Simulation summary

Formula & Space group & System & Functional & Remark & Energy of formation [eV] \\
\hline
In3Ga2Al3As8 & Cm & neutral As-on-Al antisite (site 2 of 3), 48-atom cell, from the pure elements & DFT-HSE06 & doubtful: it includes the strain energy of another functional's geometry & 2.58 \\
Au5Ag6Cu & Immm & neutral gold-site vacancy (site 3 of 3), 36-atom supercell, elemental reference states & r²SCAN+SOC & - & 1.09 \\
RbCaCl3 & R3c & neutral rubidium-site vacancy, 30-atom supercell, elemental reference states & r²SCAN+D4 & - & 6.08 \\
ordered HgS0.25Se0.5Te0.25 & I-42m & neutral mercury-on-selenium antisite defect, 32-atom supercell, elemental reference states & vdW-DF3-opt2 & - & 1.58 \\
LiMgN & F-43m & neutral lithium-site vacancy, 48-atom supercell, elemental reference states & DFT (LDA) & doubtful: it includes the strain energy of another functional's geometry & 2.23 \\
La2Ni4GeSi3 & P-4m2 & neutral Ni vacancy (site 1 of 3), 30-atom cell, from the pure elements & r²SCAN+rVV10 & - & 1.61 \\
orthorhombic CrVO4 & - & neutral vanadium-site vacancy, V-rich conditions & r²SCAN+U & - & 10.46 \\
FeB-type HfSi & - & neutral hafnium-site vacancy, Hf-rich conditions & DFT-r2SCAN & - & 3.65 \\
RbLaO2 & R-3m & neutral lanthanum-site vacancy, La-rich conditions & DFT-r2SCAN & - & 12.03 \\
La2PtZn3Ga4 & P-4m2 & neutral gallium-site vacancy (site 2 of 3), 40-atom supercell, elemental reference states & optPBE-vdW & doubtful: it includes the strain energy of another functional's geometry & 1.21 \\
Mg2Ru5B4 & Pbam & neutral Mg vacancy, Mg-rich & DFT-r2SCAN & - & 2.97 \\
ScHf2NbO8 & I-4 & neutral oxygen-site vacancy (3-fold site), 24-atom supercell, elemental reference states & DFT (LDA) & doubtful: it includes the strain energy of another functional's geometry & 6.58 \\
Sc6WO12 & R-3 & neutral O vacancy, site 18f at 0.02 0.18 0.88, O-rich & DFT-r2SCAN & - & 6.01 \\
In2AlPSb2 & P3m1 & neutral antimony-site vacancy (site 2 of 4), 48-atom supercell, elemental reference states & PET-OMat-S (machine-learned potential) & - & 1.55 \\
MgTa2Pd9 & P4/mmm & neutral tantalum-site vacancy, 24-atom supercell, elemental reference states & DFT-PBEsol & - & 3.24 \\
V2C & P-3m1 & neutral V vacancy, V-rich & DFT-r2SCAN & - & 4.95 \\
TiNbMo2Al12 & I4/mmm & neutral Mo-on-Al antisite (next to 8 Al, 2 Nb and 2 Ti), 32-atom cell, from the pure elements & DFT (LDA) & doubtful: it includes the strain energy of another functional's geometry & 1.64 \\
α-ZrW2O8 & - & neutral oxygen-site vacancy, lattice site 4a (0.48 0.48 0.48), μ_O at the O-rich limit & DFT-r2SCAN & - & 4.92 \\
TiCoAl & I4mm & neutral titanium-site vacancy, 27-atom supercell, elemental reference states & DFT-r2SCAN & - & 2.29 \\
A15 Nb3In & - & neutral niobium-site vacancy, Nb-rich conditions & DFT-r2SCAN & Another defect let the crystal relax to a form that is 4 meV per atom lower, so the crystal may be unstable, though in a metal so small a gain may come from the sampling of k-points & 1.88 \\
PbTeSe3 & P21/c & neutral selenium-site vacancy, Se-rich conditions & r²SCAN+rVV10 & - & 0.31 \\
SrAg6As2 & P4/mmm & neutral As vacancy, 36-atom cell, from the pure elements & DFT-r2SCAN & - & 0.77 \\
TiFePt14 & P4/mmm & neutral platinum-site vacancy (site 4 of 5), 32-atom supercell, elemental reference states & DFT-PBEsol & - & 1.48 \\
PdCuGaO4 & Imma & neutral gallium-on-copper antisite defect, 28-atom supercell, elemental reference states & MACE-MPA-0 (machine-learned potential) & - & -2.49 \\
LaTiGe3 & P63/mmc & neutral germanium-site vacancy, 30-atom supercell, elemental reference states & DFT-PBEsol & - & 2.21 \\
Y4SiSe3 & I4/mmm & neutral silicon-site vacancy, 32-atom supercell, elemental reference states & AM05 & doubtful: it includes the strain energy of another functional's geometry & 2.52 \\
NbMo3S3Se5 & Cm & neutral molybdenum-site vacancy (next to 2 S and 4 Se), 24-atom supercell, elemental reference states & PET-OMat-S (machine-learned potential) & doubtful: it includes the strain energy of another functional's geometry & 5.19 \\
CaZrF6 & Cmme & neutral calcium-on-zirconium antisite defect, 32-atom supercell, elemental reference states & DFT-PBEsol & doubtful: the cell's symmetry or starting geometry may have kept it from a lower structure & 8.81 \\
ZnBeSe2 & I-42d & neutral selenium-site vacancy, Se-rich conditions & DFT-r2SCAN & - & 3.94 \\
Mg3Cd2HgS6 & Cm & neutral sulfur-site vacancy (site 2 of 6), 36-atom supercell, elemental reference states & DFT-PBEsol & - & 2.28 \\
LaPtGe2 & P21/m & neutral lanthanum-site vacancy, 32-atom supercell, elemental reference states & MACE-MPA-0 (machine-learned potential) & - & 4.05 \\
ordered W0.625Mo0.375 & Pmm2 & neutral molybdenum-site vacancy (next to 2 Mo and 6 W), W-rich limit, 32-atom supercell & DFT-HSE06 & doubtful: it includes the strain energy of another functional's geometry & 4.13 \\